First-principles data

r²SCAN run on Sc5Pt6Sn (Immm) finished: mean Bader charge (Sc) = 1.69 e, mean Bader charge (Pt) = -1.48 e, mean Bader charge (Sn) = 0.44 e
r²SCAN run on BaSrIn2Sn2 (P63/mmc) finished: mean Bader charge (Ba) = 1.18 e, mean Bader charge (Sr) = 1.40 e, mean Bader charge (In) = -0.32 e, mean Bader charge (Sn) = -0.97 e